[r2SCAN] orthorhombic La2AsSe (space group #59): θD^el = 278.1 K